First-principles data

According to r2SCAN with spin–orbit coupling, Rb2PbIn2O6 [C2/m, #12] has a r2SCAN gap with the coupling of 2.20 eV.

According to r2SCAN+rVV10, Bi2PdHfO6 [P1, #1] has a formation energy of -1.88 eV/atom.

At the r2SCAN level, SrAgAu [C2/m] shows an elastic constant (C11) of 85.5 GPa, an elastic constant (C12) of 44.3 GPa, an elastic constant (C13) of 37.6 GPa, an elastic constant (C22) of 96.9 GPa, an elastic constant (C23) of 50.0 GPa and an elastic constant (C33) of 70.7 GPa.

According to r2SCAN, skutterudite CoAs3 has an energy above hull of 0.0 meV/atom, a cohesive energy of 3.62 eV/atom and a density of 6.83 g/cm³. In the lab, it shows a density of 6.5 g/cm³ (skutterudite, natural mineral).